Calculated properties

Task: estimate the r2SCAN result for CsKSeO3 (P-3m1).
Answer: oxygen electric field gradient (Vzz) 13.5 ×10²¹ V/m², quadrupole asymmetry parameter for oxygen 0.05, unsigned quadrupole coupling constant (QCC) of O 8.38 MHz and maximum oxygen nuclear quadrupole resonance (NQR) frequency 2.51 MHz

Task: estimate the r2SCAN result for Y3NiZn2 (Pnma).
Answer: nickel electric field gradient (Vzz) 5.35 ×10²¹ V/m², quadrupole asymmetry parameter for nickel 0.90, unsigned quadrupole coupling constant (QCC) of Ni 21.0 MHz and maximum nickel nuclear quadrupole resonance (NQR) frequency 11.8 MHz

Task: estimate the r²SCAN+rVV10 result for BaPtCl4 (I-4m2).
Answer: barium electric field gradient (Vzz) -3.61 ×10²¹ V/m², quadrupole asymmetry parameter for barium 0.00, unsigned quadrupole coupling constant (QCC) of Ba 20.6 MHz, maximum barium nuclear quadrupole resonance (NQR) frequency 10.3 MHz, chlorine electric field gradient (Vzz) 19.5 ×10²¹ V/m² and quadrupole asymmetry parameter for chlorine 0.39

Task: estimate the r²SCAN+rVV10 result for Ba4SiI3 (P2/c).
Answer: silicon electric field gradient (Vzz) 0.37 ×10²¹ V/m² and quadrupole asymmetry parameter for silicon 0.79

Task: estimate the r2SCAN result for Zr10Ga3Sb3 (P-62m).
Answer: gallium electric field gradient (Vzz) 6.10 ×10²¹ V/m², quadrupole asymmetry parameter for gallium 0.73, unsigned quadrupole coupling constant (QCC) of Ga 25.2 MHz, maximum gallium nuclear quadrupole resonance (NQR) frequency 13.7 MHz, antimony electric field gradient (Vzz) 10.0 ×10²¹ V/m² and quadrupole asymmetry parameter for antimony 0.87

Task: estimate the r²SCAN+rVV10 result for C6H18SSi2 (C2/c).
Answer: silicon electric field gradient (Vzz) 5.51 ×10²¹ V/m², quadrupole asymmetry parameter for silicon 0.10, sulfur electric field gradient (Vzz) -12.1 ×10²¹ V/m², quadrupole asymmetry parameter for sulfur 0.69, unsigned quadrupole coupling constant (QCC) of S 20.3 MHz and maximum sulfur nuclear quadrupole resonance (NQR) frequency 10.9 MHz

Task: estimate the r2SCAN result for Ti3Se3S (P63/m).
Answer: titanium electric field gradient (Vzz) 2.87 ×10²¹ V/m², quadrupole asymmetry parameter for titanium 0.88, unsigned quadrupole coupling constant (QCC) of Ti 17.2 MHz, maximum titanium nuclear quadrupole resonance (NQR) frequency 3.37 MHz, selenium electric field gradient (Vzz) 3.92 ×10²¹ V/m² and quadrupole asymmetry parameter for selenium 0.61

Task: estimate the r2SCAN result for Cm5Tc2O12 (C2/m).
Answer: technetium electric field gradient (Vzz) 9.78 ×10²¹ V/m², quadrupole asymmetry parameter for technetium 0.71, unsigned quadrupole coupling constant (QCC) of Tc 30.5 MHz and maximum technetium nuclear quadrupole resonance (NQR) frequency 4.87 MHz

Q: What does r²SCAN+rVV10 give for C7H13NO2S2 (P21)?
A: The nitrogen electric field gradient (Vzz) is -9.58 ×10²¹ V/m², the quadrupole asymmetry parameter for nitrogen is 0.04, the unsigned quadrupole coupling constant (QCC) of N is 4.73 MHz and the maximum nitrogen nuclear quadrupole resonance (NQR) frequency is 3.60 MHz.

Task: estimate the r²SCAN+U+rVV10 result for RbCdNiCl6 (C2).
Answer: rubidium electric field gradient (Vzz) -3.33 ×10²¹ V/m², quadrupole asymmetry parameter for rubidium 0.01, unsigned quadrupole coupling constant (QCC) of Rb 10.8 MHz, maximum rubidium nuclear quadrupole resonance (NQR) frequency 5.38 MHz, cadmium electric field gradient (Vzz) -5.00 ×10²¹ V/m² and quadrupole asymmetry parameter for cadmium 0.92

Q: What does r²SCAN+rVV10 give for TlAg2TcCl8 (P-1)?
A: The thallium electric field gradient (Vzz) is 21.1 ×10²¹ V/m², the quadrupole asymmetry parameter for thallium is 0.91, the silver electric field gradient (Vzz) is -5.43 ×10²¹ V/m², the quadrupole asymmetry parameter for silver is 0.27, the technetium electric field gradient (Vzz) is 3.25 ×10²¹ V/m² and the quadrupole asymmetry parameter for technetium is 0.20.

Q: What does r²SCAN+U give for 2H-CuFeO2 (P63/mmc)?
A: The copper electric field gradient (Vzz) is -8.28 ×10²¹ V/m², the quadrupole asymmetry parameter for copper is 0.01, the unsigned quadrupole coupling constant (QCC) of Cu is 44.0 MHz, the maximum copper nuclear quadrupole resonance (NQR) frequency is 22.0 MHz, the iron electric field gradient (Vzz) is 3.19 ×10²¹ V/m² and the quadrupole asymmetry parameter for iron is 0.03.